| Formula | Symmetry | System | Functional | Result |
|---|---|---|---|---|
| AsBeGeP | Cc | - | GW (G0W0@r2SCAN) | computed least direct gap 1.93 eV; quasiparticle weight at valence top 0.78; quasiparticle weight at conduction bottom 0.79; computed band gap with spin-orbit coupling 1.54 eV; computed least direct gap with spin-orbit coupling 1.88 eV |
| Cu2GeMnS4 | I-42m | temp. 600 K | r²SCAN | lattice thermal conductivity within one 100 nm grain (a) 2.0 W/(m K); lattice thermal conductivity within one 100 nm grain (b) 2.0 W/(m K); lattice thermal conductivity within one 100 nm grain (c) 1.7 W/(m K) |
| HfS | I41md | biaxially strained by -2% in the (001) plane | MACE-MPA-0+D3(BJ) (machine-learned potential) | energy relative to the unstrained cell 14.81 meV/atom; mean in-plane stress, positive in tension -7.138 GPa |
| AgInLaPd | R3m | - | GGA-PBEsol | elastic constant C13 47.55 GPa; elastic constant C33 72.64 GPa; elastic constant C44 29.02 GPa; Drude plasma energy (mean over directions) 4.621 eV; Drude plasma energy (in the basal plane) 5.241 eV; Drude plasma energy (along c) 3.021 eV |